Calculated properties

According to DFT-r2SCAN, the tetragonal BaAu12(101) surface [No. 139] has a r2SCAN E_ads(H2O, molecular) of -0.77 eV.